r2SCAN gives Bi1 In2 N1 (P4/nmm, tetragonal) (on the lattice of La2NBi) a density of states within about 0.2 eV of the Fermi level of 0.623 states/eV per atom.
WC predicts that the (110) face of calcium lanthanum sulfide (CaLaS₂) (P4/mmm, tetragonal) (17.2 Å film) has a density of states within about 0.2 eV of the Fermi level of 0.329 states/eV per atom.
PBEsol gives W₂IrNi intermetallic (Pmm2, orthorhombic) a density of states within about 0.2 eV of the Fermi level of 0.643 states/eV per atom, a mean Fermi velocity of 4.302 10⁵ m/s, a shear modulus (Hill average) of 151.2 GPa, a Young's modulus (Hill average) of 392.7 GPa, a Drude plasma energy (mean over directions) of 5.304 eV and a resistivity times mean free path, ρλ (mean over directions) of 8.964 10⁻¹⁶ Ω m².
r2SCAN gives Ir₂RhAl₃ intermetallic (Cmmm, orthorhombic) (+1% biaxial strain in the (001) plane) a density of states within about 0.2 eV of the Fermi level of 0.336 states/eV per atom, an energy relative to the unstrained cell of 3.565 meV/atom and a mean in-plane stress, positive in tension of 3.953 GPa.